DFT results

r²SCAN+rVV10 with HSE06 band edges predicts that the Pd (110)/ML PtSe2 contact (remark: this method failed a lab check: a barrier's change between two contacts, against spectra) has an n-type SBH of 1.113 eV and a p-type SBH of 0.628 eV.
DFT-r2SCAN gives rhombohedral MgN2Ti [R-3m] a total magnetic moment per atom of 0.00 Bohr magnetons per atom.